NiVO(PO4) in C2/c | r2SCAN | cell volume V 346.2 Å³ | number of formula units Z 4
NiCu3Al4 in P4/mmm | r2SCAN+rVV10 | cell volume V (Z = 1) 99.96 Å³